Computed values

Ba2BrHO (Cmme); r²SCAN+rVV10; electron effective mass m_e* along the b direction: 0.67 m_0; electron m* (∥ c): 0.82 m_0; effective mass of electrons along the crystallographic a axis: 0.89 m_0
GaK2LiSb2 (Ibam); r²SCAN+rVV10; effective mass of electrons along the crystallographic a axis: 0.47 m_0; electron effective mass m_e* along the b direction: 1.4 m_0; electron m* (∥ c): 1.9 m_0
SrSn2Cl6·5H2O (C2/c); r²SCAN+rVV10; effective electron mass at 2° to the [10−1] direction: 2.1 m_0; electron effective mass m_e* along the b direction: 2.9 m_0; effective mass of electrons at an angle of 25° to the normal of the ab plane: 5.4 m_0
wurtzite GaAs (P63mc); r2SCAN; in-plane electron effective mass m*_ab: 0.068 m_0; electron m* (∥ c): 0.059 m_0 [experimental value: GaAs (F-43m): electron mass 0.067 m_e (bulk); GaAs (phase not stated): electron mass 0.067 m_e (isotropic)]
LuCmV2O8 (I-4m2); r2SCAN; in-plane electron effective mass m*_ab: 1.3 m_0; electron m* (∥ c): 0.95 m_0
NaSH (P21/m); r2SCAN; effective electron mass at 18° to the [101] direction: 0.55 m_0; effective mass of electrons in the plane perpendicular to that direction: 0.33 m_0
NdS2 (P21/c); r2SCAN; electron m* (∥ c): 0.32 m_0; electron effective mass m_e* along the b direction: 0.34 m_0; effective mass of electrons along the crystallographic a axis: 0.59 m_0
AsO4TlZn (P21); r2SCAN; effective mass of electrons at an angle of 7° to the normal of the ab plane: 2.0 m_0; effective mass of electrons in the plane perpendicular to that direction: 0.67 m_0